Simulation summary

r2SCAN+U predicts that NaTl2PuCl6 (P21/c) has a minimum plutonium–chlorine bond distance d_min of 2.72 Å, a minimum sodium–chlorine bond distance d_min of 2.77 Å and a minimum thallium–chlorine bond distance d_min of 3.18 Å.
r2SCAN predicts that Nb4W3Rh (Pmmm) has a minimum niobium–tungsten bond distance d_min of 2.75 Å and a minimum niobium–rhodium bond distance d_min of 2.78 Å.
r2SCAN predicts that La12ScCo7 (R-3) has a minimum lanthanum–cobalt bond distance d_min of 2.55 Å and a minimum scandium–cobalt bond distance d_min of 2.56 Å.
r2SCAN+rVV10 gives SO3 (sulphur trioxide) (Ama2) a minimum sulfur–oxygen bond distance d_min of 1.41 Å.
r2SCAN gives SrNiCu3 (Cmcm) a nearest-neighbour Cu–Cu distance of 2.39 Å, a nearest-neighbour Ni–Ni distance of 2.39 Å and a minimum strontium–copper bond distance d_min of 3.01 Å.
r2SCAN gives Na3Y2US6 (C2/m) a minimum yttrium–sulfur bond distance d_min of 2.76 Å, a minimum uranium–sulfur bond distance d_min of 2.82 Å and a minimum sodium–sulfur bond distance d_min of 2.89 Å.
r2SCAN gives SrHf2N3 (Immm) a minimum hafnium–nitrogen bond distance d_min of 2.06 Å and a minimum strontium–nitrogen bond distance d_min of 2.84 Å.
r2SCAN predicts that K2Tl2MnO6 (C2/m) has a minimum manganese–oxygen bond distance d_min of 1.93 Å, a minimum thallium–oxygen bond distance d_min of 2.28 Å and a minimum potassium–oxygen bond distance d_min of 2.68 Å.
r2SCAN gives Y3Mg3CuGe2 (P-62m) a minimum magnesium–copper bond distance d_min of 2.76 Å, a minimum magnesium–germanium bond distance d_min of 2.80 Å and a minimum yttrium–copper bond distance d_min of 2.99 Å.
r2SCAN gives ZnTiWO6 (P-31c) a minimum tungsten–oxygen bond distance d_min of 1.92 Å, a minimum titanium–oxygen bond distance d_min of 1.95 Å and a minimum zinc–oxygen bond distance d_min of 2.14 Å.
r2SCAN+rVV10 predicts that Cs2CaMgBi2 (P-4m2) has a minimum calcium–bismuth bond distance d_min of 3.12 Å, a minimum magnesium–bismuth bond distance d_min of 3.12 Å and a minimum cesium–bismuth bond distance d_min of 3.99 Å.
r2SCAN gives TlSr2IO6 (R3) a minimum iodine–oxygen bond distance d_min of 1.88 Å, a minimum strontium–oxygen bond distance d_min of 2.45 Å and a minimum thallium–oxygen bond distance d_min of 2.53 Å.
r2SCAN predicts that Na2LaYF8 (I-4m2) has a minimum yttrium–fluorine bond distance d_min of 2.29 Å, a minimum lanthanum–fluorine bond distance d_min of 2.41 Å and a minimum sodium–fluorine bond distance d_min of 2.43 Å.
r2SCAN gives YNiRh (Imma) a nearest-neighbour Ni–Ni distance of 2.50 Å, a minimum nickel–rhodium bond distance d_min of 2.58 Å and a minimum yttrium–nickel bond distance d_min of 2.97 Å.
r2SCAN predicts that CaNiCu (Cm) has a minimum nickel–copper bond distance d_min of 2.38 Å, a minimum calcium–nickel bond distance d_min of 2.89 Å and a minimum calcium–copper bond distance d_min of 2.93 Å.
r2SCAN predicts that Hf6Pd7Al16 (Fm-3m) has a minimum palladium–aluminum bond distance d_min of 2.51 Å and a minimum hafnium–aluminum bond distance d_min of 2.90 Å.
r2SCAN+rVV10 predicts that TlPbSeI (R3m) has a minimum lead–selenium bond distance d_min of 2.97 Å, a minimum thallium–selenium bond distance d_min of 3.22 Å and a minimum lead–iodine bond distance d_min of 3.40 Å.
r2SCAN predicts that LaPt2In7 (I4/mmm) has a minimum platinum–indium bond distance d_min of 2.74 Å and a minimum lanthanum–indium bond distance d_min of 3.30 Å.
r2SCAN gives CaMgAu2Al (I-4m2) a minimum gold–aluminum bond distance d_min of 2.64 Å, a minimum magnesium–gold bond distance d_min of 2.64 Å and a minimum calcium–gold bond distance d_min of 3.29 Å.
r2SCAN gives Nb2Pd9Bi (P4/mmm) a minimum niobium–palladium bond distance d_min of 2.68 Å, a nearest-neighbour Pd–Pd distance of 2.75 Å and a minimum palladium–bismuth bond distance d_min of 2.81 Å.
r2SCAN+rVV10 predicts that Ag2Sc2NpSe6 (C2/m) has a minimum silver–selenium bond distance d_min of 2.65 Å, a minimum scandium–selenium bond distance d_min of 2.71 Å and a minimum neptunium–selenium bond distance d_min of 2.83 Å.
r2SCAN gives MnNi5Se (P4/mmm) a minimum nickel–selenium bond distance d_min of 2.40 Å, a minimum manganese–nickel bond distance d_min of 2.52 Å and a nearest-neighbour Ni–Ni distance of 2.52 Å.
r2SCAN gives Sc3In5 (Cmmm) a minimum scandium–indium bond distance d_min of 3.06 Å.
r2SCAN predicts that YScGa6 (P-6m2) has a nearest-neighbour Ga–Ga distance of 2.68 Å, a minimum scandium–gallium bond distance d_min of 2.95 Å and a minimum yttrium–gallium bond distance d_min of 3.00 Å.
r2SCAN predicts that Sc6Mn2Sn (Immm) has a nearest-neighbour Mn–Mn distance of 2.27 Å, a minimum scandium–manganese bond distance d_min of 2.67 Å and a minimum scandium–tin bond distance d_min of 3.01 Å.
r2SCAN predicts that Mg2TiIr5B2 (P4/mbm) has a minimum iridium–boron bond distance d_min of 2.17 Å, a minimum titanium–iridium bond distance d_min of 2.61 Å and a minimum magnesium–boron bond distance d_min of 2.66 Å.
r2SCAN gives Y3IrPtIn3 (P-6) a minimum yttrium–iridium bond distance d_min of 2.89 Å, a minimum yttrium–platinum bond distance d_min of 2.97 Å and a minimum iridium–indium bond distance d_min of 3.00 Å.
r2SCAN gives HfTiSnO6 (P4_2nm) a minimum titanium–oxygen bond distance d_min of 1.95 Å, a minimum tin–oxygen bond distance d_min of 2.06 Å and a minimum hafnium–oxygen bond distance d_min of 2.08 Å.
r2SCAN+U predicts that NaPuO2(CO3) (P6_3/mmc) has a minimum carbon–oxygen bond distance d_min of 1.28 Å, a minimum plutonium–oxygen bond distance d_min of 1.80 Å and a minimum sodium–oxygen bond distance d_min of 2.83 Å.
r2SCAN+rVV10 gives RaSn2Cl6 (C2/m) a minimum tin–chlorine bond distance d_min of 2.52 Å and a minimum radium–chlorine bond distance d_min of 3.24 Å.
r2SCAN+rVV10 predicts that CsRbNaBi (P-3m1) has a minimum sodium–bismuth bond distance d_min of 3.36 Å, a minimum rubidium–sodium bond distance d_min of 3.83 Å and a minimum cesium–bismuth bond distance d_min of 3.95 Å.
r2SCAN predicts that RbNa4Cu3F12 (Im-3) has a minimum copper–fluorine bond distance d_min of 1.84 Å, a minimum sodium–fluorine bond distance d_min of 2.26 Å and a minimum rubidium–fluorine bond distance d_min of 3.00 Å.